Calculations on Cu3AsS4 (space group I-42m) (+3% uniaxial strain along [100], other dimensions held) with PBEsol yield a lowest q = 0 optical phonon frequency ν_opt (minus sign if imaginary) of 78.17 cm^-1. Calculations on NbO6Pb2Zr (space group R3m, no. 160) with HSE06 yield a lowest q = 0 optical phonon frequency ν_opt (minus sign if imaginary) of -37.86 cm^-1. Calculations on HfGeSi2O8 (space group Pm) with MACE-MPA-0 (machine-learned potential) yield a lowest q = 0 optical phonon frequency ν_opt (minus sign if imaginary) of 131.1 cm^-1. Calculations on Br2ClY (space group P1, no. 1) with r²SCAN+D3(BJ) yield a lowest q = 0 optical phonon frequency ν_opt (minus sign if imaginary) of 44.39 cm^-1. Calculations on HNTi (space group F-43m, no. 216) (in the unit cell of ZrNH) with r2SCAN yield a lowest q = 0 optical phonon frequency ν_opt (minus sign if imaginary) of -306.5 cm^-1. Calculations on AsB5PSb3 (space group R3m, no. 160) ((10-10)-plane biaxial strain: -1.5%) with HSE06 yield a lowest q = 0 optical phonon frequency ν_opt (minus sign if imaginary) of 74.03 cm^-1. Calculations on FeNi2S4 (space group C2/m, no. 12) with r2SCAN (remark: doubtful: it relaxed to a cell whose proportions differ from the given one's by over 8%) yield a lowest q = 0 optical phonon frequency ν_opt (minus sign if imaginary) of 94.55 cm^-1. With PET-MAD-S 1.6+D3(BJ) (machine-learned potential), we obtain for 2H-chromium disulfide (+1.8% shear, axes [11-20] and [0001]) a lowest q = 0 optical phonon frequency ν_opt (minus sign if imaginary) of 31.19 cm^-1. With PBEsol, we obtain for calcium indium oxide (space group Fd-3m, no. 227) a lowest q = 0 optical phonon frequency ν_opt (minus sign if imaginary) of 90.26 cm^-1, a mean electronic dielectric constant ε_∞ of 4.074, an average κ_L at 300 K of 13.85 W m⁻¹ K⁻¹, an orientation-averaged phonon thermal conductivity at 300 K for isotopically pure material of 13.88 W m⁻¹ K⁻¹, a long-wavelength index of refraction (isotropic average) of 2.018 and a signed birefringence (n_ε − n_ω) of 0.000. With rVV10, we obtain for ordered ZrS1.25Se0.75 (space group Pm, no. 6) a lowest q = 0 optical phonon frequency ν_opt (minus sign if imaginary) of 26.56 cm^-1. With PBEsol, we obtain for ordered Sr2Zn0.5Cd0.5Bi2 (space group Cm, no. 8) (+3.6% biaxial (001) strain at constant perpendicular cell length) a lowest q = 0 optical phonon frequency ν_opt (minus sign if imaginary) of 39.20 cm^-1. Calculations on beryllium monoxide (space group P4_2/mnm, no. 136) (at 10 GPa) with PBEsol yield a lowest q = 0 optical phonon frequency ν_opt (minus sign if imaginary) of 165.2 cm^-1, an average κ_L at 300 K of 280.9 W m⁻¹ K⁻¹, an in-plane (⊥ c) lattice thermal conductivity at 300 K of 229.4 W m⁻¹ K⁻¹, a lattice thermal conductivity parallel to c (300 K) of 384.1 W m⁻¹ K⁻¹ and an orientation-averaged phonon thermal conductivity at 300 K for isotopically pure material of 284.0 W m⁻¹ K⁻¹. In experiments on BeO (P63mc) at ambient pressure, the thermal conductivity is 270 W/(m K) (substrate ceramic) and the thermal conductivity is 2.5 W/(cm K) (approximate). In experiments on BeO (bromellite, P63mc) at ambient pressure, the thermal conductivity is 370 W/(m K) (in the basal plane).